DFT results

With r2SCAN, we obtain for CaF5Sb [Cc] a largest Pockels coefficient of 3.75 pm/V, a largest n3r of 13.2 pm/V and a largest n3r over the permittivity along the field of 1.69 pm/V.
Calculations on CuGe2Sc2 [C2/m] with r2SCAN yield a states at the Fermi level of 0.47 per eV per atom.
With r2SCAN+rVV10, we obtain for AgMnInTe3 [Cm] a theoretical band gap of 0.93 eV.
With HSE06, we obtain for Ba2IrMgO6 [P63mc] a theoretical least direct gap of 2.04 eV.